r²SCAN run on AgNbF6 (C2/m) finished: theoretical density = 4.02 g/cm³
r²SCAN run on Ba2SrNp3N8 (R3m) finished: formation energy relative to the convex hull = 79 meV/atom, cohesive energy E_c = 5.27 eV atom⁻¹, theoretical density = 7.43 g/cm³, formation enthalpy with spin-orbit coupling = -1.233 eV atom⁻¹
r²SCAN run on SnIn2SrO6 (R-3), (11-20) slab, film 5.5 angstroms in thickness finished: surface electron affinity χ = 4.04 eV
r²SCAN+U run on Y3VO6 (Cmc21) (remark: the magnetic order is undecided) finished: largest local moment = 1.45 μ_B, spontaneous magnetization = 0.17 T, min(E_non-FM) − E_FM = 0.0 meV per magnetic atom
r²SCAN run on AgPt2V (P4/mmm) finished: electronic density of states N(E_F) with SO coupling = 0.69 per eV per atom
r²SCAN run on UCo2Zn20 (Fd-3m) finished: ΔH_f = -0.10 eV atom⁻¹
r²SCAN run on MgZn(SO4)2 (P21/c) finished: formation energy relative to the convex hull = 2 meV/atom, cohesive energy E_c = 4.49 eV atom⁻¹, theoretical density = 3.41 g/cm³
PBEsol run on Cu2VTi2Zr3 (C2), keeping the Zr3Ti2VPd2 lattice finished: average DOS within approximately ±0.2 eV of the Fermi level = 1.134 states/eV per atom, near-E_F spin polarization = -7.01 %, maximum atom-resolved spin moment = 0.392 μ_B
r²SCAN run on Ba2ZrH8 (Pnma) finished: density of states effective mass for electrons = 3.3 mₑ, electron effective density of states (Nc) at 300 K = 1.5e+20 cm^-3, energy of the next conduction band above the lowest one = 0.00 eV, effective mass (holes) = 2.5 mₑ, hole DOS mass m_dh = 5.2 mₑ, VB effective density of states at 300 K = 3e+20 cm^-3
r²SCAN run on Ta2Zr2GeSi (P4mm) finished: cell volume per atom = 17.9 Å^3/atom
RPA+ on HSE06's orbitals run on rock-salt rubidium bromide, migration of the Rb vacancy, 1- charge state finished: energy barrier of the shortest elementary jump (4.90 Å) = 0.67 eV
r²SCAN run on GaPt2Ti2Sb (I-42d) finished: lowest optical-branch frequency at the BZ center (negative for an imaginary mode) = 95.65 cm-1, direction-averaged lattice contribution to the thermal conductivity at 300 K = 15.57 W m⁻¹ K⁻¹, κ_lat ⊥ c at 300 K = 15.95 W m⁻¹ K⁻¹, c-axis component of the lattice thermal conductivity tensor at 300 K = 14.82 W m⁻¹ K⁻¹, mean phonon thermal conductivity κ_ph at 300 K, excluding phonon-isotope scattering = 15.75 W m⁻¹ K⁻¹
r²SCAN run on Ag2P7 (C2/m) finished: B_0 = 60 GPa
r²SCAN run on Co5V2Ta (I4/mmm) finished: reflectivity at 450 nm = 54 %, reflectivity at 550 nm = 54 %, reflectivity at 633 nm = 56 %, reflectivity at 650 nm = 57 %
LDA run on Al2B3N4P (Imm2) finished: cell volume per atom = 8.6 Å^3/atom
HSE06+D3(BJ) run on PN2Cl5 (P1) finished: lowest optical-branch frequency at the BZ center (negative for an imaginary mode) = -32.08 cm-1